crystal, symmetry, system, functional, remark, result
YScSe3, P21/m, -, GLLB-SC, -, electron effective mass 0.92 m_0
Fm-3m LaH2(110) on Fd-3m La2Zr2O7(110), -, -, r²SCAN+rVV10, this method failed a lab check: work of separation, work per unit area to separate the interface into two free surfaces 1.40 J/m²
MgAg2GeS4, I-4, "S-site vacancy (VS), at the defect's most favorable μ limit", r²SCAN with HSE06 band edges, further charges may be stable, formation energy at the VBM for charge state +2 0.37 eV; formation energy at the VBM for charge state +1 1.36 eV; formation energy at the VBM for charge state 0 1.83 eV
Ti2Pb2K2O7, P-3, -, r²SCAN shifted to the HSE06 gap with spin–orbit coupling, -, n∞ 1.94; high-frequency dielectric constant 3.76; index of refraction at 589 nm 2.00; birefringence in the long-wavelength limit 0.099; birefringence at 589 nm 0.119; νd 21